At the r²SCAN level, RbLiU2S5 (I4/mcm) (at 300 K) shows a frequency below which heat is carried in 100 nm grains (50%) of 43 cm-1 and a frequency below which heat is carried in 100 nm grains (90%) of 187 cm-1. According to r²SCAN, tetragonal LiBiPd2O4 (P4/nmm) (at 300 K) has a frequency below which heat is carried in 100 nm grains (50%) of 69 cm-1 and a frequency below which heat is carried in 100 nm grains (90%) of 204 cm-1.